Simulation summary

Within rSCAN, monoclinic PbSi$_{5}$Ge$_{3}$C$_{3}$ (space group Cm, monoclinic) is found to have a density of states within about 0.4 eV of the Fermi energy of 0.141 states/eV per atom.
Within LDA, AlB2-type VB2 (space group P6/mmm) is found to have a density of states within about 0.4 eV of the Fermi energy of 0.384 states/eV per atom.
Within GGA-PBEsol, cubic Sc$_{4}$SeN$_{3}$ (space group Pm$\bar{3}$m, cubic) is found to have a density of states within about 0.4 eV of the Fermi energy of 0.157 states/eV per atom, an arithmetic mean of the Voigt and Reuss shear moduli of 118.2 GPa, an isotropic Young's modulus in the Voigt–Reuss–Hill (VRH) scheme of 285.1 GPa, an ω$_{max}$(Γ) of the simulation cell of 522.1 cm⁻¹, a VRH Poisson's ratio of 0.206 and a polycrystalline P-wave velocity of 8.257 km s⁻¹.
A neutral Al-on-Cu antisite in CuAl3 (space group C2/m) (48-atom cell) was studied in r²SCAN, where its density of states within about 0.4 eV of the Fermi energy equals 0.318 states/eV per atom.
Within GGA-PBEsol, AlB2-type NbB2 (space group P6/mmm) is found to have a density of states within about 0.4 eV of the Fermi energy of 0.331 states/eV per atom, an arithmetic mean of the Voigt and Reuss shear moduli of 219.9 GPa, an isotropic Young's modulus in the Voigt–Reuss–Hill (VRH) scheme of 531.4 GPa, a C11 of 622.1 GPa, a C12 of 120.3 GPa and a C13 of 196.3 GPa. In the lab, it shows a Young's modulus of 630 GPa.
Within GGA-PBE, cubic Au (gold) (space group Im$\bar{3}$m, cubic) is found to have a density of states within about 0.4 eV of the Fermi energy of 0.304 states/eV per atom.
cubic NiAsSe (space group P2$_{1}$3, cubic) was studied in GGA-PBE, where its density of states within about 0.4 eV of the Fermi energy equals 0.501 states/eV per atom.
Within WC, fcc lead (remark: doubtful) is found to have a density of states within about 0.4 eV of the Fermi energy of 0.479 states/eV per atom.
Within GGA-PBE, B1 hafnium nitride is found to have a density of states within about 0.4 eV of the Fermi energy of 0.297 states/eV per atom.
Sb substituting for Ta in TaSiC2 (space group P63mc) (25% Sb) was studied in LDA, where its density of states within about 0.4 eV of the Fermi energy equals 0.259 states/eV per atom.
A neutral Li interstitial in Li6AgZn (space group R-3m) (32-atom cell) was studied in GGA-PBE, where its density of states within about 0.4 eV of the Fermi energy equals 0.394 states/eV per atom.
monoclinic ZrTi$_{3}$Cr$_{2}$N$_{6}$ (space group P2/m, monoclinic) was studied in GGA-PBEsol, where its density of states within about 0.4 eV of the Fermi energy equals 0.434 states/eV per atom, its spin polarization P close to the Fermi level equals -11.14 % and its maximum site-projected spin moment equals 1.948 μ_B.
Within SCAN, trigonal Hf$_{2}$VNb$_{3}$N$_{6}$ (space group P3m1, trigonal) is found to have a density of states within about 0.4 eV of the Fermi energy of 0.492 states/eV per atom.
cubic Ru$_{4}$Al$_{3}$Si (space group Im$\bar{3}$m, cubic) was studied in r²SCAN, where its density of states within about 0.4 eV of the Fermi energy equals 0.550 states/eV per atom.
Within revTPSS, trigonal HfZrTiN$_{3}$ (space group P3m1, trigonal) is found to have a density of states within about 0.4 eV of the Fermi energy of 0.342 states/eV per atom.
Within r²SCAN, a substitutional Sc impurity at the Nb site (Sc$_\text{Nb}$) in cubic KSrNbPO$_{6}$ (space group F$\bar{4}$3m, cubic) (1 in 4) is found to have a density of states within about 0.4 eV of the Fermi energy of 0.260 states/eV per atom.
Within GGA-PBEsol, L10-ordered MnGa (spins alternating (100) planes) is found to have a density of states within about 0.4 eV of the Fermi energy of 0.953 states/eV per atom, a maximum site-projected spin moment of 2.443 μ_B and an energy relative to the FM-initialized state of 213.2 meV per Mn atom.
Within optB88-vdW, P substituting for Te in PtTe (space group R-3m) (under +1% of biaxial strain in the (0001) plane, 25% P) is found to have a density of states within about 0.4 eV of the Fermi energy of 0.433 states/eV per atom.
tetragonal HfV$_{3}$O$_{8}$ (space group P$\bar{4}$m2, tetragonal) was studied in LDA, where its density of states within about 0.4 eV of the Fermi energy equals 0.568 states/eV per atom, its spin polarization P close to the Fermi level equals 84.20 % and its maximum site-projected spin moment equals 0.843 μ_B.
Ni2RuGa3 (space group P-3m1) was studied in GGA-PBE, where its density of states within about 0.4 eV of the Fermi energy equals 0.547 states/eV per atom.
Within GGA-PBE, orthorhombic ordered HfSi$_{0.5}$Ge$_{0.5}$ (space group Pmmm, orthorhombic) is found to have a density of states within about 0.4 eV of the Fermi energy of 0.476 states/eV per atom.
HfNbTi2O8 (space group P1) was studied in GGA-PBEsol (remark: doubtful), where its density of states within about 0.4 eV of the Fermi energy equals 0.296 states/eV per atom.
Within GFN1-xTB (tight binding), NbMoS3Se (space group P3m1) is found to have a density of states within about 0.4 eV of the Fermi energy of 0.524 states/eV per atom.
orthorhombic CrFePtPd (space group Pmm2, orthorhombic) (on the lattice of CrFePtNi) was studied in GGA-PBEsol, where its density of states within about 0.4 eV of the Fermi energy equals 0.911 states/eV per atom and its maximum site-projected spin moment equals 2.503 μ_B.